Simulation summary

Hf3AlC [Cmcm, #63] by DFT (r2SCAN) → B0 151 GPa
Mn4CoNi3Ge4 [Pm] by DFT (r2SCAN) → B0 118 GPa
hexagonal UPt3 by DFT (r2SCAN) → B0 205 GPa; vs experiment: bulk modulus = 208 GPa (hexagonal, adiabatic, approximate)
Mn2Ni3P [R-3m, #166] by DFT (r2SCAN) → B0 169 GPa
RhB12S11O54 [P1] by r2SCAN+rVV10 → B0 40 GPa
GdFe(CN)6·4H2O [Cmcm, #63] by r2SCAN+rVV10 → B0 38 GPa
β-gallium(III) oxide by DFT (LDA) → B0 183 GPa; vs experiment: bulk modulus = 185 GPa (β, 298 K, Voigt average of measured single-crystal stiffnesses)
Pd2Al13 [P-1, #2] by DFT (r2SCAN) → B0 107 GPa
Fe2Al3Si [Fd-3m, #227] by DFT (r2SCAN) → B0 136 GPa
Ti6ZnSn [Pm-3, #200] by DFT (PBEsol) → B0 122 GPa
La2Y2In [R-3m] by DFT (r2SCAN) → B0 37 GPa
WFeSi [F-43m, #216] by DFT (r2SCAN) → B0 251 GPa